1. Hf₂₀C₁₆Sb₈I [P3̄m1]: r²SCAN+rVV10 unit cell volume 808.2 Å³, number of formula units Z 1, volume per atom 17.96 Å³